{"compound": "amorphous Zn43In33Ga24 oxide", "method": "r²SCAN+rVV10", "remark": "a learned potential made the glass", "harmonic heat capacity (100 K) [J/(g K)]": 0.199, "harmonic heat capacity (150 K) [J/(g K)]": 0.286, "harmonic heat capacity (200 K) [J/(g K)]": 0.352, "harmonic heat capacity (250 K) [J/(g K)]": 0.400, "harmonic heat capacity (300 K) [J/(g K)]": 0.435, "harmonic heat capacity (400 K) [J/(g K)]": 0.477}